DFT results

formula	space group	theory	result
La2PdN2	I4/mmm	PBEsol	unit cell volume 173.0 Å³; number of formula units Z 2
Hf2 O1 Se1	R3m	TM	unit cell volume (hexagonal axes, 12 atoms) 180.7 Å³